DFT results

crystal	space group	method	remark	theoretical binding energy of the exciton that the optical gap counts [eV]
rhombohedral perovskite mercury titanate	R3c, No. 161	the Wannier-Mott model (on r²SCAN's masses and permittivity)	by the Wannier-Mott model	0.12
spinel ZnIn2O4	Fd-3m	the Wannier-Mott model (on r²SCAN's masses and permittivity)	by the Wannier-Mott model	0.15